According to r2SCAN+rVV10, Sc3SI4Br3 [P3m1] has a ΔE_hull of 36 meV per atom, a cohesion energy of 4.07 eV per atom, a density of 4.24 g/cm3 and a spin-orbit-corrected formation energy per atom of -1.699 eV per atom.

According to r2SCAN+rVV10, C14H8O2N2Br2 [P-1] has a ΔE_hull of 276 meV per atom, a cohesion energy of 5.30 eV per atom and a density of 2.18 g/cm3.

According to DFT (r2SCAN), NaSm3SiS7 [P63] (remark: 4f levels left out) has a ΔE_hull of 24 meV per atom and a density of 4.71 g/cm3. As measured, NaSm3SiS7 (P63) has a density of 4.935 g/cm³ (hexagonal, single crystal, X-ray density).

According to r2SCAN+rVV10, CsGaAsH [P3m1] has a ΔE_hull of 0.0 meV per atom, a cohesion energy of 2.79 eV per atom and a density of 4.81 g/cm3.

According to DFT (r2SCAN), Sr3Sc(BO3)3 [R-3] has a ΔE_hull of 0.0 meV per atom, a cohesion energy of 6.53 eV per atom and a density of 4.13 g/cm3.

According to r2SCAN+rVV10, Cs2NaErCl6 [Fm-3m] (remark: 4f levels left out) has a ΔE_hull of 0.0 meV per atom and a density of 3.74 g/cm3.

According to r2SCAN+rVV10, C12H26Cl2N6O12Pd [P-1] has a ΔE_hull of 561 meV per atom, a cohesion energy of 4.00 eV per atom and a density of 2.05 g/cm3.

According to DFT (r2SCAN), Na5CuF8 [Cmmm] has a ΔE_hull of 31 meV per atom, a cohesion energy of 3.79 eV per atom and a density of 2.86 g/cm3.

According to r2SCAN+rVV10, Ra(OH)At·4H2O [P-1] has a ΔE_hull of 0.0 meV per atom, a density of 4.27 g/cm3 and a spin-orbit-corrected formation energy per atom of -1.281 eV per atom.

At the DFT (r2SCAN) level, ordered Sr0.25Ca0.75SnO3 [Pm] shows a ΔE_hull of 8 meV per atom, a cohesion energy of 5.25 eV per atom, a density of 5.76 g/cm3 and a spin-orbit-corrected formation energy per atom of -2.482 eV per atom.

At the DFT (r2SCAN) level, AcAlPuO6 [P312] shows a ΔE_hull of 86 meV per atom, a cohesion energy of 6.16 eV per atom, a density of 7.58 g/cm3 and a spin-orbit-corrected formation energy per atom of -3.160 eV per atom.

At the DFT (r2SCAN) level, BaMg2F6 [P4/mmm] shows a ΔE_hull of 44 meV per atom, a cohesion energy of 5.11 eV per atom and a density of 3.84 g/cm3.

According to DFT (r2SCAN), Gd2Si2O7 [P-1] has a ΔE_hull of 0.0 meV per atom, a cohesion energy of 6.83 eV per atom and a density of 5.91 g/cm3. As measured, it has a density of 5.99 g/cm³ (type B (triclinic), powder, X-ray density).

According to DFT (r2SCAN), Ba2HfTiO6 [Fm-3m] has a ΔE_hull of 5 meV per atom, a cohesion energy of 6.74 eV per atom, a density of 7.29 g/cm3 and a spin-orbit-corrected formation energy per atom of -3.526 eV per atom.

At the r2SCAN+U level, Na2MgMnO4 [P2/m] shows a ΔE_hull of 0.0 meV per atom and a density of 3.89 g/cm3.

According to r2SCAN+U, NiCr2TiO6 [R3] has a ΔE_hull of 16 meV per atom and a density of 5.14 g/cm3.